DFT results

Formula  Symmetry  Functional  Computed 1L band gap [eV]
CrOBr  Pmmn  hybrid DFT (HSE06)  2.98
MgSb2Te4  R-3m  hybrid DFT (HSE06)  1.18